{"formula": "Ni3Pt2Sn4", "sg": "P3m1, no. 156", "xc": "PBEsol+DMFT", "largest paramagnetic-state d-shell local moment at long times [μB]": 0.063, "largest instantaneous d-shell magnetic moment [μB]": 0.983}
{"formula": "V", "sg": "Im-3m, no. 229", "xc": "PBEsol+DMFT", "largest paramagnetic-state d-shell local moment at long times [μB]": 0.339, "largest instantaneous d-shell magnetic moment [μB]": 1.928, "quasiparticle mass enhancement factor m*/mb": 1.351}
{"formula": "TiCo4Au", "sg": "F-43m", "case": "Nb substituting for Ti, 1 in 4", "xc": "PBEsol+DMFT", "largest paramagnetic-state d-shell local moment at long times [μB]": 0.659, "largest instantaneous d-shell magnetic moment [μB]": 1.765}
{"formula": "Zr2RuN3", "sg": "P-3m1", "xc": "PBEsol+DMFT", "largest paramagnetic-state d-shell local moment at long times [μB]": 0.000, "largest instantaneous d-shell magnetic moment [μB]": 1.303, "quasiparticle mass enhancement factor m*/mb": 1.020}
{"formula": "cubic Laves phase LaNi2", "xc": "PBEsol+DMFT", "largest paramagnetic-state d-shell local moment at long times [μB]": 0.038, "largest instantaneous d-shell magnetic moment [μB]": 1.025, "quasiparticle mass enhancement factor m*/mb": 1.286}
{"formula": "Co4LuNb", "sg": "F-43m, no. 216", "xc": "PBEsol+DMFT", "largest paramagnetic-state d-shell local moment at long times [μB]": 0.235, "largest instantaneous d-shell magnetic moment [μB]": 1.774, "quasiparticle mass enhancement factor m*/mb": 1.436}
{"formula": "Co3MoNi4", "sg": "I4/mmm, no. 139", "xc": "PBEsol+DMFT", "largest paramagnetic-state d-shell local moment at long times [μB]": 1.148, "largest instantaneous d-shell magnetic moment [μB]": 1.778, "quasiparticle mass enhancement factor m*/mb": 2.573}
{"formula": "CuPdSe4", "sg": "P2/m, no. 10", "xc": "PBEsol+DMFT", "largest paramagnetic-state d-shell local moment at long times [μB]": 0.048, "largest instantaneous d-shell magnetic moment [μB]": 0.941, "quasiparticle mass enhancement factor m*/mb": 1.035}
{"formula": "F6FeHf", "sg": "R-3m, no. 166", "xc": "PBEsol+DMFT", "largest paramagnetic-state d-shell local moment at long times [μB]": 3.918, "largest instantaneous d-shell magnetic moment [μB]": 3.929}
{"formula": "CoSiV", "sg": "F-43m, no. 216", "xc": "PBEsol+DMFT", "largest paramagnetic-state d-shell local moment at long times [μB]": 0.076, "largest instantaneous d-shell magnetic moment [μB]": 1.829}
{"formula": "CGaNbZr", "sg": "P-6m2, no. 187", "xc": "PBEsol+DMFT", "largest paramagnetic-state d-shell local moment at long times [μB]": 0.060, "largest instantaneous d-shell magnetic moment [μB]": 1.694, "quasiparticle mass enhancement factor m*/mb": 1.036}
{"formula": "InN2STi4", "sg": "P-6m2, no. 187", "xc": "PBEsol+DMFT", "largest paramagnetic-state d-shell local moment at long times [μB]": 0.121, "largest instantaneous d-shell magnetic moment [μB]": 1.554, "quasiparticle mass enhancement factor m*/mb": 1.199}
{"formula": "Al3Fe4", "sg": "I4/mmm, no. 139", "case": "(001) slab, 9.8 Å thick layer", "xc": "PBEsol+DMFT", "largest paramagnetic-state d-shell local moment at long times [μB]": 1.556, "largest instantaneous d-shell magnetic moment [μB]": 2.204, "quasiparticle mass enhancement factor m*/mb": 3.789}
{"formula": "Al2CoRh2", "sg": "I4/mmm, no. 139", "xc": "PBEsol+DMFT", "largest paramagnetic-state d-shell local moment at long times [μB]": 1.844, "largest instantaneous d-shell magnetic moment [μB]": 1.980}
{"formula": "InNi4SbSn2", "sg": "Pmm2, no. 25", "xc": "PBEsol+DMFT", "largest paramagnetic-state d-shell local moment at long times [μB]": 0.053, "largest instantaneous d-shell magnetic moment [μB]": 0.963, "quasiparticle mass enhancement factor m*/mb": 1.228}
{"formula": "MnRh", "sg": "Pm-3m, no. 221", "case": "Ru_{Rh} center, on 1 of 16 sublattice sites", "xc": "PBEsol+DMFT", "largest paramagnetic-state d-shell local moment at long times [μB]": 3.721, "largest instantaneous d-shell magnetic moment [μB]": 3.863}